DFT results

At the PBEsol level, C4 Si2 Ti3 V3 (P3m1) (using the Ti3Ta3C4Si2 cell parameters) shows a computed band gap of 0.0 eV. At the r²SCAN level, Cu3 Se2 (R32) shows a shear modulus of 19.9 GPa, a Young's modulus of 54.8 GPa, a Poisson ratio of 0.38, a density of 6.88 g/cm³ and a hydrostatic bulk modulus of 73.1 GPa. Experiment gives Cu3 Se2 (umangite, P-421m) a density of 6.604 g/cm³ (X-ray density).